Simulation summary

crystal & space group & case & method & result \\
\hline
LaCoIn$_5$ & #123 & (101) surface, outermost layer La, subsurface In & r2SCAN meta-GGA & vacuum work function 2.7 eV \\
Ru$_2$NiPt$_8$Au & #25 & 1:1 superlattice & r2SCAN meta-GGA & calculated E$_{gap}$ 0.0 eV \\
MgZnHg$_2$STe$_3$ & #6 & - & DFT (PBEsol) & volume 30 A^3/atom \\
AuSiP & #160 & absolute temperature 600 K & r2SCAN meta-GGA & phonon frequency below which 50% of the heat is carried for a grain size of 100 nm 145 cm^-1; phonon frequency below which 90% of the heat is carried for a grain size of 100 nm 228 cm^-1 \\